Simulation summary

1. BiAuCa (P63/mmc): DFT (r2SCAN) volume of the unit cell 164.1 Å³, number of atoms in the cell 6, volume per atom 27.34 Å³
2. Sn2GaMgBa (I-4m2): hybrid DFT (HSE06) conventional cell volume 286.8 Å³, number of formula units Z 2